We ran r2SCAN on monoclinic Ag2Mg2O5Si (P21/m) and found that its cell volume V is 262.0 Å³, its number of atoms in the cell is 20 and its volume per atom is 13.10 Å³. We ran PBEsol on tetragonal CuPt3 (P4/mmm) and found that its unit-cell volume is 56.58 Å³ and its number of formula units Z is 1. When tetragonal GeLaNPd (P4/nmm) is calculated with r2SCAN, the volume of the conventional unit cell is 140.5 Å³ and the number of formula units Z is 2. When GaSnSe2 (I4/mcm) is calculated with r2SCAN+rVV10, the cell volume (16 atoms) is 417.1 Å³. When CeN (Fm-3m) is calculated with PBE+D3, the cell volume (8 atoms) is 125.7 Å³. We ran SevenNet-l3i5 (machine-learned potential) on rhombohedral Pb3S3SeZn (R3m) and found that its cell volume (hexagonal axes) is 622.5 Å³, its number of formula units Z is 3 and its volume per atom is 25.94 Å³. We ran PBEsol on orthorhombic Al2Mo2Si4Tc (C222) and found that its unit cell volume is 243.2 Å³ and its number of formula units Z is 2. When Y2Sc3Ni3 (Pbcm) is calculated with r2SCAN, the cell volume is 642.9 Å³ and the number of formula units Z is 4. We ran LDA on tetragonal HfO4Sn (P-4m2) and found that its unit cell volume (Z = 1) is 66.07 Å³ and its volume per atom is 11.01 Å³. When cubic PdUZn4 (F-43m) is calculated with SevenNet-l3i5 (machine-learned potential), the unit cell volume is 410.5 Å³ and the number of atoms in the cell is 24. We ran PBEsol on cubic plutonium monosilicide (Pm-3m) and found that its unit cell volume is 39.27 Å³, its number of atoms in the cell is 2 and its volume per atom is 19.64 Å³. We ran MACE-MPA-0 (machine-learned potential) on cubic perovskite AlBiO3 (Pm-3m) and found that its volume of the conventional unit cell is 55.16 Å³ and its number of atoms in the cell is 5. We ran PBEsol on FePtNi2 (F-43m) (remark: doubtful: a missing or small moment may come from starting with too little spin, or none) and found that its volume of the unit cell (16 atoms) is 187.5 Å³. We ran PBEsol on orthorhombic Ge2Si2TaW (Amm2) and found that its cell volume (12 atoms) is 175.9 Å³. When rhombohedral indium monotelluride (R3m) is calculated with PET-OMat-S+D3(BJ) (machine-learned potential), the unit cell volume (hexagonal axes, 12 atoms) is 422.7 Å³ and the volume per atom is 35.23 Å³. When Y2ZnSe4 (Fd-3m) is calculated with PBEsol, the volume of the conventional unit cell (Z = 8) is 1464 Å³. When orthorhombic Nb2PdSi2 (Immm) is calculated with WC, the volume of the conventional unit cell is 151.0 Å³ and the number of formula units Z is 2. We ran PBE+D3(BJ) on trigonal S8SnZr3 (P-3m1) and found that its unit cell volume is 265.4 Å³ and its number of formula units Z is 1. When tetragonal BaCa2FGaO4 (I4/mcm) is calculated with PBEsol, the unit cell volume (Z = 4) is 483.6 Å³. When monoclinic As2Ga3InP2 (Cm) is calculated with PBEsol, the volume of the unit cell is 362.0 Å³, the number of formula units Z is 2 and the volume per atom is 22.62 Å³. When orthorhombic BeTe3Zn2 (Cmc21) is calculated with PET-OMAD-S+D3(BJ) (machine-learned potential), the unit-cell volume (24 atoms) is 597.8 Å³. We ran SevenNet-l3i5 (machine-learned potential) on orthorhombic As3BiIn3P (Amm2) and found that its volume of the conventional unit cell is 485.3 Å³ and its number of formula units Z is 2. We ran r2SCAN+rVV10 on tetragonal As4In2MgSn (I-42m) and found that its cell volume V (16 atoms) is 443.5 Å³. When trigonal Bi2CaSr2 (P-3m1) is calculated with PET-OMAD-S (machine-learned potential), the unit cell volume is 187.2 Å³ and the number of formula units Z is 1.